Computed values

With PBEsol+DMFT, we obtain for Heusler TiRu2Ga [Fm-3m] an electronic specific heat coefficient of 9.220 mJ/(mol K²).